Simulation summary

## PdSe2 [C2/c]
r2SCAN+rVV10 results
unit cell volume (12 atoms): 245.0 Å³

## AgNbS2Se [No. 36]
r2SCAN results
unit cell volume (20 atoms): 385.3 Å³

## defect chalcopyrite Al2CdSe4
r2SCAN results
unit cell volume: 364.8 Å³
number of formula units Z: 2
volume per atom: 26.06 Å³

## Ge3Se3SnTe [No. 123]
MACE-MPA-0 (machine-learned potential) results
unit cell volume: 200.7 Å³
number of atoms in the cell: 8

## RbNaSnSbBr [R3m]
HSE06+D3 results
unit cell volume (hexagonal axes, Z = 3): 480.9 Å³

## Cd2Hg2MgS5 [No. 12]
PET-OMAD-S (machine-learned potential) results
unit cell volume: 391.2 Å³
number of formula units Z: 2

## TiO2 [P3221]
PBE results
unit cell volume: 180.1 Å³
number of formula units Z: 3
volume per atom: 20.01 Å³

## BiSbSe2Te [No. 160]
LDA results
unit cell volume (hexagonal axes): 420.4 Å³
number of formula units Z: 3

## B2Fe2Gd [No. 139]
SevenNet-0 (machine-learned potential) results
unit cell volume: 126.9 Å³
number of formula units Z: 2
volume per atom: 12.69 Å³

## pyrite-type MnSe2
MS2 results
unit cell volume: 256.6 Å³
number of formula units Z: 4

## Al3As4In [No. 8]
PBEsol results
unit cell volume: 385.9 Å³
number of formula units Z: 2
volume per atom: 24.12 Å³

## Al2SeS [P-3m1]
PBE+D3(BJ) results
unit cell volume: 183.5 Å³
number of atoms in the cell: 8

## La2AuZn3 [Fmmm]
r2SCAN results
unit cell volume (Z = 8): 1103 Å³

## H2O6P2Zr [No. 147]
optPBE-vdW results
unit cell volume (11 atoms): 142.8 Å³

## CuInSe2 [Pmc21]
r2SCAN+rVV10 results
unit cell volume (8 atoms): 193.8 Å³

## CuSTl [No. 129]
rVV10 results
unit cell volume (6 atoms): 129.4 Å³
volume per atom: 21.56 Å³

## CN3Ta4 [No. 187]
r2SCAN results
unit cell volume: 87.36 Å³
number of formula units Z: 1

## Mn4P2U [No. 136]
PBEsol results
unit cell volume: 173.4 Å³
number of formula units Z: 2
volume per atom: 12.38 Å³

## half-Heusler HfPtSn
BEEF-vdW results
unit cell volume (12 atoms): 262.4 Å³

## CaIrO3 [Cmcm]
HSE06 results
unit cell volume (20 atoms): 225.2 Å³

## GaSeTeTl [No. 6]
LDA results
unit cell volume (Z = 4): 431.5 Å³

## Pd3Se [No. 82]
PBEsol results
unit cell volume (Z = 8): 493.3 Å³
volume per atom: 15.42 Å³

## LiLa2FeO6 [R-3]
MACE-MPA-0 (machine-learned potential) results
remark: not the ground state
unit cell volume (hexagonal axes): 355.8 Å³
number of atoms in the cell: 30

## TaFeB4 [Cmmm]
r2SCAN results
unit cell volume (24 atoms): 197.3 Å³